Calculated properties

With rVV10, we obtain for SnSc4Se7 [P-3m1] a volume of the conventional unit cell (12 atoms) of 304.7 Å³.
Calculations on NbRuRhGa [F-43m] with TPSS yield a cell volume (Z = 4) of 236.6 Å³.
With GGA-PBEsol, we obtain for PdAuSn [I4mm] a unit cell volume (Z = 2) of 106.8 Å³.
Calculations on half-Heusler LiMgAs with r2SCANh yield a cell volume of 233.3 Å³, a number of atoms in the cell of 12 and a volume per atom of 19.44 Å³.
Calculations on W5Mo [Cmmm] with GGA-PBEsol yield a volume of the unit cell of 187.6 Å³ and a number of atoms in the cell of 12.
With r²SCAN, we obtain for Cs8Zr4Ti6Si6O35Te [P1] a volume of the conventional unit cell (60 atoms) of 1044 Å³ and a volume per atom of 17.40 Å³.
Calculations on Re9Ge [Amm2] with r²SCAN yield a unit-cell volume of 292.2 Å³, a number of formula units Z of 2 and a volume per atom of 14.61 Å³.
With r²SCAN, we obtain for FeCu3Zn4 [P4/mmm] a conventional cell volume of 99.92 Å³ and a number of formula units Z of 1.
With MACE-MPA-0 (machine-learned potential), we obtain for HfTiN [Cmmm] a unit cell volume (Z = 4) of 167.5 Å³.
Calculations on RbKAu2 [R-3m] with r²SCAN yield a cell volume (hexagonal axes) of 472.4 Å³ and a number of formula units Z of 3.
With GGA-PBEsol, we obtain for In2AlGaS6 [P1] a cell volume of 237.6 Å³, a number of formula units Z of 1 and a volume per atom of 23.76 Å³.
Calculations on TaV5Nb [P-1] with HSE yield a unit cell volume of 204.2 Å³, a number of formula units Z of 2 and a volume per atom of 14.58 Å³.
With GGA-PBEsol, we obtain for Mn2GaGe [I4mm] a volume of the unit cell (8 atoms) of 104.5 Å³.
With rev-vdW-DF2, we obtain for NiCo2Si6 [P-3m1] a volume of the conventional unit cell (Z = 1) of 115.6 Å³ and a volume per atom of 12.84 Å³.
With BLYP, we obtain for B2 LuIr a cell volume (2 atoms) of 39.68 Å³.
Calculations on Mg4AuTl [I422] with r2SCAN+rVV10 yield a unit cell volume (12 atoms) of 262.8 Å³.
With r²SCAN, we obtain for Mn2Ge [P-62m] a volume of the unit cell (9 atoms) of 127.0 Å³ and a volume per atom of 14.11 Å³.
Calculations on BaIrPdIn2 [P4/nmm] with r²SCAN yield a conventional cell volume (Z = 2) of 241.3 Å³ and a volume per atom of 24.13 Å³.
With MACE-MPA-0 (machine-learned potential), we obtain for NiSi2 [Fm-3m] a cell volume V of 161.6 Å³, a number of formula units Z of 4 and a volume per atom of 13.47 Å³.
Calculations on MnCo [P4/mmm] with MEAM (force field) (remark: not the ground state) yield a volume of the conventional unit cell (Z = 1) of 22.86 Å³.
With r²SCAN, we obtain for W2Ru3Ni [Cm] a volume of the unit cell (Z = 2) of 167.4 Å³.
Calculations on praseodymium hexaboride (PrB6) [Pm-3m] with HSEsol yield a unit cell volume of 69.65 Å³ and a number of formula units Z of 1.
Calculations on K2Ag2SnSe4 [P2/c] with r²SCAN yield a unit cell volume of 509.9 Å³ and a number of formula units Z of 2.
With GGA-PBEsol, we obtain for AuSn2 [Fm-3m] a unit cell volume (Z = 4) of 297.8 Å³.